Computed values

- SrY3Zn4 (space group P4/mmm), substitutional Zr impurity at the Sr site (ZrSr), 1 of 4 replaced: HSE06 average DOS within approximately ±0.4 eV of the Fermi level 0.606 states/eV per atom
- Ca3Ag2Zn7 (space group R-3m): r2SCAN+D3(BJ) average DOS within approximately ±0.4 eV of the Fermi level 0.435 states/eV per atom
- B2 PdAl (space group Pm-3m), Bi substituting for Pd, 1 in 16: r2SCAN+rVV10 average DOS within approximately ±0.4 eV of the Fermi level 0.274 states/eV per atom
- NbRu5NiAl5 (space group I-4m2): r2SCAN+rVV10 average DOS within approximately ±0.4 eV of the Fermi level 0.423 states/eV per atom
- TaIr4Al5 (space group P4/mmm), substitutional In impurity at the Al site (InAl) (site 2 of 3), 1 of 20 replaced: HSE06 average DOS within approximately ±0.4 eV of the Fermi level 0.178 states/eV per atom
- ScCoAl2 (space group P4/mmm): r2SCAN average DOS within approximately ±0.4 eV of the Fermi level 0.677 states/eV per atom
- lautite (CuAsS) (space group Pnma): LDA average DOS within approximately ±0.4 eV of the Fermi level 0.100 states/eV per atom
- FeAlGe (space group P4_2/mmc), substitutional Ni impurity at the Fe site (NiFe), 1 of 8 replaced: r2SCAN average DOS within approximately ±0.4 eV of the Fermi level 0.559 states/eV per atom